First-principles data

compound & space group & theory & result \\
\hline
Cs$_3$Ca$_2$PaTe$_6$ & C2/m & r2SCAN+rVV10 & unit-cell volume (Z = 2) 959.5 Å³ \\
Ag4SO & P-43m & PBE & cell volume V 133.4 Å³; number of atoms in the cell 6 \\
Ca2PdCu4As3 & P-4m2 & r2SCAN & unit-cell volume 172.1 Å³; number of atoms in the cell 10 \\
In$_3$Al$_2$N$_3$P$_2$ & R3m & HISS & cell volume (hexagonal axes) 501.4 Å³; number of formula units Z 3 \\
Ni$_4$GeSi$_3$ & Pm & LDA & volume of the unit cell 94.60 Å³; number of atoms in the cell 8; volume per atom 11.82 Å³ \\
fluorite-type LuH$_2$ & Fm$\bar{3}$m & optB86b-vdW & unit cell volume (Z = 4) 124.2 Å³ \\
Al3As2Sb & P3m1 & r2SCAN+D3(BJ) & unit cell volume (6 atoms) 148.0 Å³ \\
WMo3C4 & Pmm2 & AM05 & cell volume (8 atoms) 81.46 Å³ \\
LaGeI & P$\bar{3}$m1 & r2SCAN+rVV10 & conventional cell volume 194.4 Å³; number of atoms in the cell 6; volume per atom 32.40 Å³ \\
TiNb$_5$W$_2$Al$_4$ & I4mm & MACE-MPA-0 (machine-learned potential) & unit cell volume 401.4 Å³; number of atoms in the cell 24 \\
OsO$_4$ & C2/c & HSE06 & unit cell volume (20 atoms) 418.2 Å³; volume per atom 20.91 Å³ \\
BaWS$_4$ & I4$_1$/a & r2SCAN & unit cell volume 692.6 Å³; number of formula units Z 4 \\
LiTa6C6F2 & P-4m2 & PBEsol & unit-cell volume 168.2 Å³; number of atoms in the cell 15; volume per atom 11.21 Å³ \\
In$_2$NSb & R3m & PBEsol & unit cell volume (hexagonal axes, Z = 3) 282.0 Å³ \\
Ge$_2$TeSe & Pmc2$_1$ & rev-vdW-DF2 & cell volume 207.0 Å³; number of formula units Z 2 \\
WTeBr$_4$ & I4 & r2SCAN+rVV10 & unit-cell volume (12 atoms) 394.1 Å³ \\
In2S & P63/mmc & r2SCAN+rVV10 & cell volume V 151.0 Å³; number of formula units Z 2 \\
KLiTa$_2$O$_6$ & Cmmm & r2SCAN & volume of the unit cell 248.0 Å³; number of atoms in the cell 20; volume per atom 12.40 Å³ \\
In$_2$SbAs & P3m1 & RPBE & unit cell volume 275.5 Å³; number of atoms in the cell 8 \\
zinc-blende ZnS & - & LDA & cell volume V 149.6 Å³; number of formula units Z 4; volume per atom 18.71 Å³ \\
KHgBr & P4/nmm & r2SCAN+rVV10 & volume of the conventional unit cell (Z = 2) 204.0 Å³ \\
InTe & Fm$\bar{3}$m & PET-OMat-S (machine-learned potential) & volume of the conventional unit cell 249.2 Å³; number of atoms in the cell 8; volume per atom 31.15 Å³ \\
Mn$_9$Rh$_2$Te$_9$ & P$\bar{3}$ & r2SCAN & volume of the conventional unit cell 464.8 Å³; number of atoms in the cell 20 \\
UFe₂Si₂ & I4/mmm & PET-OMat-S (machine-learned potential) & cell volume (10 atoms) 144.4 Å³; volume per atom 14.44 Å³ \\